Computed values

C12H8Br2N2O2Os [Pc] was studied in r2SCAN+rVV10, where its distance to the next valence band equals 0.05 eV.
Within DFT (r2SCAN), perovskite NdScO$_{3}$ (at 300 K) is found to have a lattice thermal conductivity of 5.2 W/(m K), an isotopically pure lattice thermal conductivity of 5.2 W/(m K), a lattice thermal conductivity in 100 nm grains of 3.2 W/(m K), a lattice thermal diffusivity of 2.0 mm²/s, an isochoric heat capacity of 2.56 MJ/(m³ K) and a heat capacity weighted anharmonic linewidth percent of frequency of 2.4.